Q: What does r²SCAN give for WCr2Al in Fm-3m?
A: The theoretical total gap width in the non-metallic spin channel is 0.48 eV.

Q: What does r²SCAN+U+rVV10 give for CoTa2O7 in #2?
A: The density is 7.75 g/cm³ and the E_hull (compound itself excluded from the hull) is 79 meV per atom.

Task: estimate the r²SCAN+D3(BJ)-ATM result for Al-site In (next to 1 As and 3 Sb) in Al4PAsSb2 in #156 (1 in 36).
Answer: energy of substitution 0.48 eV

Q: What does r²SCAN+rVV10 with HSE06 band edges give for Se vacancy in GeAsSe in C2/m (in the growth that favours it most)?
A: The defect formation energy E^f for a mid-gap Fermi level is 1.04 eV.

Task: estimate the r²SCAN result for Ba5Sr2Mg in #26.
Answer: logarithmic volume derivative of the magnetic moment 0.05 and bulk modulus −V(∂P/∂V) 9.6 GPa

Q: What does HISS give for GeC in #156 (at 6 GPa)?
A: The electron effective mass m* is 0.46 mₑ.

Task: estimate the LDA result for a neutral Sn vacancy in ScZrSnC in P-3m1 (32-atom cell, from the pure elements) (remark: doubtful: it includes the strain energy of another functional's geometry).
Answer: energy of formation 2.40 eV

Q: What does r²SCAN+rVV10 give for HfGeS4 in #36?
A: The band-gap shift per unit pressure is -67.8 meV/GPa, the theoretical volume deformation potential of the band gap aV is 1.88 eV, the theoretical hydrostatic deformation potential of the lowest direct gap (dE/d ln V) is 2.30 eV and the bulk modulus −V(∂P/∂V) is 27.8 GPa.